First-principles data

Formula & Symmetry & Theory & Result \\
\hline
C$_{11}$H$_{16}$O$_{5}$ & P$\bar{1}$, #2 & r²SCAN+rVV10 & electron density-of-states effective mass 4.0 m_e; electron effective density of states (Nc) at 300 K 2e+20 cm⁻³; energy distance from the lowest conduction band to the next 0.43 eV; hole effective mass 13 m_e; m$_{dh}$* 9.1 m_e; N$_{V}$ (300 K) 6.9e+20 cm⁻³ \\
Na3TmBi2Se6 & C2/m & r²SCAN+rVV10 & electron density-of-states effective mass 1.2 m_e; electron effective density of states (Nc) at 300 K 3.1e+19 cm⁻³; energy distance from the lowest conduction band to the next 0.73 eV; hole effective mass 0.55 m_e; m$_{dh}$* 0.96 m_e; N$_{V}$ (300 K) 2.4e+19 cm⁻³ \\
FrOH·H$_{2}$O & Cmc2$_{1}$, #36 & r2SCAN meta-GGA & electron density-of-states effective mass 0.36 m_e; electron effective density of states (Nc) at 300 K 5.4e+18 cm⁻³; energy distance from the lowest conduction band to the next 1.98 eV; hole effective mass 14 m_e; m$_{dh}$* 22 m_e; N$_{V}$ (300 K) 2.6e+21 cm⁻³ \\
Ag$_{2}$CdSiTeS$_{3}$ & Cm, #8 & r2SCAN meta-GGA & electron density-of-states effective mass 0.20 m_e; electron effective density of states (Nc) at 300 K 2.2e+18 cm⁻³; energy distance from the lowest conduction band to the next 1.31 eV; hole effective mass 0.86 m_e; m$_{dh}$* 1.7 m_e; N$_{V}$ (300 K) 5.8e+19 cm⁻³ \\
CsRb2WCl8 & P-1 & r²SCAN+U+rVV10 & electron density-of-states effective mass 4.9 m_e; electron effective density of states (Nc) at 300 K 2.8e+20 cm⁻³; spacing of the two lowest conduction bands in the spin channel of the CBM 0.02 eV; hole effective mass 6.3 m_e; m$_{dh}$* 9.8 m_e; N$_{V}$ (300 K) 7.7e+20 cm⁻³ \\
Cs2NaTbF6 & Fm-3m & r2SCAN meta-GGA & electron density-of-states effective mass 0.46 m_e; electron effective density of states (Nc) at 300 K 7.8e+18 cm⁻³; energy distance from the lowest conduction band to the next 0.92 eV; hole effective mass 12 m_e; m$_{dh}$* 34 m_e; N$_{V}$ (300 K) 4.9e+21 cm⁻³ \\
ZnCoSi2O6 & Pbca & r²SCAN+U & electron density-of-states effective mass 22 m_e; electron effective density of states (Nc) at 300 K 2.6e+21 cm⁻³; spacing of the two lowest conduction bands in the spin channel of the CBM 0.00 eV; hole effective mass 25 m_e; m$_{dh}$* 13 m_e; N$_{V}$ (300 K) 1.2e+21 cm⁻³ \\
Na2NpBr6 & P42/mnm & r²SCAN+rVV10 & electron density-of-states effective mass 14 m_e; electron effective density of states (Nc) at 300 K 1.2e+21 cm⁻³; spacing of the two lowest conduction bands in the spin channel of the CBM 0.01 eV; energy distance to the bottom of the conduction band of opposite spin 0.98 eV; hole effective mass 38 m_e; m$_{dh}$* 9.1 m_e \\